Computed values

## SrSiNb2O8 [C2/m]
HSE06 hybrid DFT results
mean distance from the Si site to its 6 nearest neighbours: 1.782 Å